DFT results

* C12H10Dy2O16 [No. 2], (1-10) facet, top layer HO, then H and H, from the bulk band edges: DFT-HSE06 (remark: 4f levels left out) surface electron affinity χ 3.4 eV
* CrTa2S6 [No. 12]: r2SCAN+rVV10 formation energy per atom -1.0 eV/atom